DFT results

Calculations on BaPd$_{2}$Bi$_{2}$ (space group P2$_{1}$/m, monoclinic) with r²SCAN+rVV10 yield a field gradient Vzz (Ba) of 2.17 ×10²¹ V/m², a field gradient's asymmetry (Ba) of 0.50, a quadrupole coupling size (Ba) of 12.4 MHz and a highest NQR line (Ba) of 6.43 MHz. Calculations on Li$_{2}$CuI$_{3}$ (space group Cc, monoclinic) with r²SCAN+rVV10 yield a field gradient Vzz (Cu) of -0.21 ×10²¹ V/m², a field gradient's asymmetry (Cu) of 0.31, a quadrupole coupling size (Cu) of 1.10 MHz and a highest NQR line (Cu) of 0.559 MHz. Calculations on La$_{6}$CO$_{2}$N$_{2}$ (space group C2/m, monoclinic) with r2SCAN yield a field gradient Vzz (C) of 0.31 ×10²¹ V/m², a field gradient's asymmetry (C) of 0.48, a field gradient Vzz (O) of -0.36 ×10²¹ V/m², a field gradient's asymmetry (O) of 0.25, a quadrupole coupling size (O) of 0.221 MHz and a highest NQR line (O) of 0.066 MHz. With r2SCAN, we obtain for NaSn (space group I41/acd) a field gradient Vzz (Sn) of -6.76 ×10²¹ V/m² and a field gradient's asymmetry (Sn) of 0.63. With r2SCAN, we obtain for Sc$_{4}$SnGeC (space group Cmcm, orthorhombic) a field gradient Vzz (C) of 0.91 ×10²¹ V/m² and a field gradient's asymmetry (C) of 0.01. With r2SCAN, we obtain for LaAgZn2 (space group Cmcm) a field gradient Vzz (La) of 6.02 ×10²¹ V/m², a field gradient's asymmetry (La) of 0.93, a quadrupole coupling size (La) of 30.0 MHz, a highest NQR line (La) of 5.82 MHz, a field gradient Vzz (Ag) of 10.9 ×10²¹ V/m² and a field gradient's asymmetry (Ag) of 0.37. With r2SCAN, we obtain for ScFe2Ga (space group Pmma) a field gradient Vzz (Sc) of -2.36 ×10²¹ V/m², a field gradient's asymmetry (Sc) of 0.80, a quadrupole coupling size (Sc) of 12.6 MHz, a highest NQR line (Sc) of 2.51 MHz, a field gradient Vzz (Ga) of 6.06 ×10²¹ V/m² and a field gradient's asymmetry (Ga) of 0.17. With r²SCAN+U+rVV10, we obtain for VI2·2H2O (space group P-1) a field gradient Vzz (V) of -4.80 ×10²¹ V/m², a field gradient's asymmetry (V) of 0.15, a quadrupole coupling size (V) of 6.03 MHz, a highest NQR line (V) of 1.29 MHz, a field gradient Vzz (O) of -15.3 ×10²¹ V/m² and a field gradient's asymmetry (O) of 0.66. With r2SCAN, we obtain for MgZrZn (space group I4mm, tetragonal) a field gradient Vzz (Mg) of -0.69 ×10²¹ V/m², a field gradient's asymmetry (Mg) of 0.00, a quadrupole coupling size (Mg) of 3.31 MHz, a highest NQR line (Mg) of 0.993 MHz, a field gradient Vzz (Zr) of 1.99 ×10²¹ V/m² and a field gradient's asymmetry (Zr) of 0.00. Calculations on Ta2Pd9Al (space group P4/mmm) with r2SCAN yield a field gradient Vzz (Ta) of 1.33 ×10²¹ V/m², a field gradient's asymmetry (Ta) of 0.00, a quadrupole coupling size (Ta) of 102 MHz, a highest NQR line (Ta) of 21.8 MHz, a field gradient Vzz (Al) of -0.05 ×10²¹ V/m² and a field gradient's asymmetry (Al) of 0.00. Calculations on Na$_{3}$Ba$_{2}$SrAs$_{2}$P (space group Amm2, orthorhombic) with r²SCAN+rVV10 yield a field gradient Vzz (Ba) of 10.6 ×10²¹ V/m², a field gradient's asymmetry (Ba) of 0.07, a quadrupole coupling size (Ba) of 60.2 MHz, a highest NQR line (Ba) of 30.1 MHz, a field gradient Vzz (Sr) of 5.04 ×10²¹ V/m² and a field gradient's asymmetry (Sr) of 0.05. With r²SCAN+U, we obtain for Cs2SrPu3O12 (space group P-1) a field gradient Vzz (Cs) of 7.79 ×10²¹ V/m², a field gradient's asymmetry (Cs) of 0.83, a quadrupole coupling size (Cs) of 0.646 MHz, a highest NQR line (Cs) of 0.128 MHz, a field gradient Vzz (Sr) of 3.43 ×10²¹ V/m² and a field gradient's asymmetry (Sr) of 0.82. With r2SCAN, we obtain for WPd$_{4}$Cu (space group Pmmm, orthorhombic) a field gradient Vzz (W) of 8.67 ×10²¹ V/m², a field gradient's asymmetry (W) of 0.48, a field gradient Vzz (Cu) of 0.85 ×10²¹ V/m², a field gradient's asymmetry (Cu) of 0.80, a quadrupole coupling size (Cu) of 4.51 MHz and a highest NQR line (Cu) of 2.49 MHz. With r²SCAN+rVV10, we obtain for Ba$_{2}$U$_{3}$S$_{9}$ (space group C2/c, monoclinic) a field gradient Vzz (Ba) of 5.02 ×10²¹ V/m², a field gradient's asymmetry (Ba) of 0.36, a quadrupole coupling size (Ba) of 28.6 MHz and a highest NQR line (Ba) of 14.6 MHz. With r2SCAN, we obtain for Sc3Pd2In3 (space group P-62m) a field gradient Vzz (Sc) of 2.60 ×10²¹ V/m², a field gradient's asymmetry (Sc) of 0.32, a quadrupole coupling size (Sc) of 13.8 MHz, a highest NQR line (Sc) of 2.93 MHz, a field gradient Vzz (Pd) of 9.06 ×10²¹ V/m² and a field gradient's asymmetry (Pd) of 0.00. With r2SCAN, we obtain for CrMn$_{2}$FeN (space group P4/mmm, tetragonal) a field gradient Vzz (Cr) of -10.0 ×10²¹ V/m², a field gradient's asymmetry (Cr) of 0.00, a quadrupole coupling size (Cr) of 36.3 MHz, a highest NQR line (Cr) of 18.1 MHz, a field gradient Vzz (Mn) of -5.67 ×10²¹ V/m² and a field gradient's asymmetry (Mn) of 0.17. Calculations on Sc$_{12}$Mg$_{3}$Hf (space group P4/mmm, tetragonal) with r2SCAN yield a field gradient Vzz (Hf) of 3.60 ×10²¹ V/m², a field gradient's asymmetry (Hf) of 0.00, a quadrupole coupling size (Hf) of 294 MHz and a highest NQR line (Hf) of 62.9 MHz. Calculations on C$_{14}$H$_{24}$Cl$_{12}$MnN$_{8}$Nb$_{6}$ (space group Fm-3m, cubic) with r²SCAN+rVV10 yield a field gradient Vzz (Mn) of 0.00 ×10²¹ V/m², a field gradient Vzz (Nb) of -21.9 ×10²¹ V/m², a field gradient's asymmetry (Nb) of 0.00, a quadrupole coupling size (Nb) of 169 MHz, a highest NQR line (Nb) of 28.2 MHz and a field gradient Vzz (H) of 2.73 ×10²¹ V/m². Calculations on SrAg$_{2}$MgF$_{6}$ (space group P2$_{1}$/c, monoclinic) with r2SCAN yield a field gradient Vzz (Mg) of -0.47 ×10²¹ V/m², a field gradient's asymmetry (Mg) of 0.90, a quadrupole coupling size (Mg) of 2.26 MHz and a highest NQR line (Mg) of 0.608 MHz. With r2SCAN, we obtain for Co4N (space group Pm-3m) a field gradient Vzz (N) of 0.00 ×10²¹ V/m². With r2SCAN, we obtain for AgAlSiO$_{4}$ (space group R3c, rhombohedral) a field gradient Vzz (Si) of -1.29 ×10²¹ V/m² and a field gradient's asymmetry (Si) of 0.29. With r2SCAN, we obtain for CoPd$_{2}$Pt (space group P4/mmm, tetragonal) a field gradient Vzz (Co) of -5.27 ×10²¹ V/m², a field gradient's asymmetry (Co) of 0.00, a quadrupole coupling size (Co) of 53.5 MHz, a highest NQR line (Co) of 11.5 MHz, a field gradient Vzz (Pd) of 1.41 ×10²¹ V/m² and a field gradient's asymmetry (Pd) of 0.00. With r²SCAN+rVV10, we obtain for YI$_{4}$ (space group C2/m, monoclinic) a field gradient Vzz (Y) of 0.36 ×10²¹ V/m² and a field gradient's asymmetry (Y) of 0.91. Calculations on Li$_{2}$PbSiSe$_{3}$S (space group Cm, monoclinic) with r2SCAN yield a field gradient Vzz (Li) of 0.16 ×10²¹ V/m², a field gradient's asymmetry (Li) of 0.15, a quadrupole coupling size (Li) of 0.154 MHz, a highest NQR line (Li) of 0.078 MHz, a field gradient Vzz (Pb) of 6.59 ×10²¹ V/m² and a field gradient's asymmetry (Pb) of 0.79. With r2SCAN, we obtain for YCo$_{2}$GeN (space group Cmcm, orthorhombic) a field gradient Vzz (Ge) of -3.12 ×10²¹ V/m², a field gradient's asymmetry (Ge) of 0.96, a quadrupole coupling size (Ge) of 14.8 MHz, a highest NQR line (Ge) of 2.27 MHz, a field gradient Vzz (N) of 0.47 ×10²¹ V/m² and a field gradient's asymmetry (N) of 0.85. Calculations on ScIn$_{7}$ (space group Fm-3m, cubic) with r2SCAN yield a field gradient Vzz (Sc) of 0.00 ×10²¹ V/m². With r2SCAN, we obtain for HgGaPaO$_{5}$ (space group C2/c, monoclinic) a field gradient Vzz (Ga) of 5.01 ×10²¹ V/m², a field gradient's asymmetry (Ga) of 0.59, a quadrupole coupling size (Ga) of 20.7 MHz and a highest NQR line (Ga) of 10.9 MHz. Calculations on V6CuAl5 (space group Immm) with r2SCAN yield a field gradient Vzz (Cu) of -3.98 ×10²¹ V/m², a field gradient's asymmetry (Cu) of 0.22, a quadrupole coupling size (Cu) of 21.2 MHz and a highest NQR line (Cu) of 10.7 MHz. With r2SCAN, we obtain for LaScAs2 (space group R-3m) a field gradient Vzz (La) of 0.22 ×10²¹ V/m², a field gradient's asymmetry (La) of 0.00, a quadrupole coupling size (La) of 1.11 MHz, a highest NQR line (La) of 0.239 MHz, a field gradient Vzz (Sc) of 0.02 ×10²¹ V/m² and a field gradient Vzz (As) of 0.27 ×10²¹ V/m². Calculations on ScHf$_{3}$Pd$_{4}$ (space group Pm, monoclinic) with r2SCAN yield a field gradient Vzz (Sc) of 2.55 ×10²¹ V/m², a field gradient's asymmetry (Sc) of 0.82, a quadrupole coupling size (Sc) of 13.6 MHz and a highest NQR line (Sc) of 2.70 MHz. With r²SCAN+rVV10, we obtain for Ba$_{2}$In$_{2}$Sb$_{2}$P (space group P-1, triclinic) a field gradient Vzz (P) of 8.59 ×10²¹ V/m² and a field gradient's asymmetry (P) of 0.12. With r2SCAN, we obtain for VNi$_{14}$As (space group P4/mmm, tetragonal) a field gradient Vzz (V) of -1.02 ×10²¹ V/m², a field gradient's asymmetry (V) of 0.00, a quadrupole coupling size (V) of 1.29 MHz, a highest NQR line (V) of 0.276 MHz, a field gradient Vzz (As) of -0.74 ×10²¹ V/m² and a field gradient's asymmetry (As) of 0.00.